1. monoclinic NaRhF₅ [C2/c]: r2SCAN distance to the next valence band of its spin 0.29 eV
2. tetragonal ErFe₂Si₂ [I4/mmm]: r2SCAN elastic constant (C11) 192 GPa, elastic constant (C12) 117 GPa, elastic constant (C13) 84.2 GPa, elastic constant (C33) 256 GPa, elastic constant (C44) 79.1 GPa, elastic constant (C66) 104 GPa
3. LiMg2RuH7 [P63/mmc], Tb on Li's site: r2SCAN with HSE06 band edges (remark: further charges may be stable; 4f levels left out) transition level above valence band (+2/+1) 3.67 eV, transition level below conduction band (+2/+1) 0.88 eV
4. rhombohedral Rh₂Sn₃S₃ [R3̄]: HSE06 calculated least direct gap 1.08 eV, calculated band gap with spin-orbit coupling 1.01 eV, calculated least direct gap with spin-orbit coupling 1.09 eV
5. tetragonal SrCu₂GeP [I4mm]: r2SCAN quadrupole coupling size (Cu) 5.16 MHz, highest NQR line (Cu) 2.66 MHz, field gradient Vzz (Ge) 11.1 ×10²¹ V/m², field gradient's asymmetry (Ge) 0.00, quadrupole coupling size (Ge) 52.6 MHz, highest NQR line (Ge) 8.77 MHz
6. tetragonal Sr₂Cu₄InGe₃ [P4̄m2]: r2SCAN mean Bader basin volume (Sr) 18.2 Å³, mean Bader basin volume (Cu) 16.7 Å³, mean Bader basin volume (In) 21.9 Å³, mean Bader basin volume (Ge) 22.2 Å³
7. orthorhombic WP, (010)-plane biaxial strain: -2%: PET-OMat-S (machine-learned potential) (remark: without LO-TO splitting) highest zone-center phonon 433 cm-1
8. monoclinic TlZn(SO₄)Cl [P2₁/c]: r2SCAN gap slope with pressure -54.9 meV/GPa, calculated gap slope with log volume 1.06 eV, calculated least direct gap slope with log volume 1.06 eV, hydrostatic bulk modulus 19.3 GPa